Simulation summary

- calcium copper scandium selenide CaCuScSe3 (space group Cmcm): r²SCAN theoretical energy band gap 0.93 eV